{"formula": "Fe8 Mo1 W3", "sg": "P3m1", "xc": "r²SCAN + spin-orbit coupling", "orbital moments (spins along c, Mo) [μB]": -0.017, "orbital moments (spins along a, Mo) [μB]": -0.020}
{"formula": "Fe4 Y1 Zr1", "sg": "F-43m", "xc": "r²SCAN + spin-orbit coupling", "orbital moments (spins along a, Y) [μB]": -0.004, "orbital moments (spins along a, Zr) [μB]": -0.019, "orbital moments (spins along a, Fe) [μB]": 0.039}
{"formula": "V2CoPt", "sg": "P4/mmm", "xc": "r²SCAN + spin-orbit coupling", "orbital moments (spins along a, Co) [μB]": 0.040}
{"formula": "Cr1 Nb1 O6 Ta1", "sg": "P4_2nm", "xc": "r²SCAN + spin-orbit coupling", "orbital moments (spins along c, Cr) [μB]": -0.033, "orbital moments (spins along c, Ta) [μB]": -0.020, "orbital moments (spins along c, Nb) [μB]": -0.026, "orbital moments (spins along [110], Cr) [μB]": -0.029, "orbital moments (spins along [110], Ta) [μB]": -0.014, "orbital moments (spins along [110], Nb) [μB]": -0.028}